Calculated properties

NiNb (P2₁/m) / HSE06 / mean density of states in a window of roughly ±0.2 eV centred on EF 0.778 states/eV per atom / average Fermi velocity 3.685 10⁵ m/s / modulus of rigidity (Hill average) 66.70 GPa / polycrystalline Young's modulus (Hill) 180.4 GPa / νH 0.353 / polycrystalline P-wave velocity 5.709 km s⁻¹; vs experiment: NiNb (amorphous): Young's modulus 132 GPa (298 K)